crystal; symmetry; functional; result
ZnFeO2; Pna21; PBE+U; "unit cell volume 202.6 Å³; number of formula units Z 4"
Zn5SSe4; R3m; Stillinger-Weber (force field); "unit cell volume (hexagonal axes) 666.3 Å³; number of formula units Z 3"
VYO3; Imma; GGA-PBEsol; unit cell volume (20 atoms) 221.8 Å³
Ga5AlN2Sb4; P3m1; PET-OMat-S (machine-learned potential); "unit cell volume 284.9 Å³; number of formula units Z 1"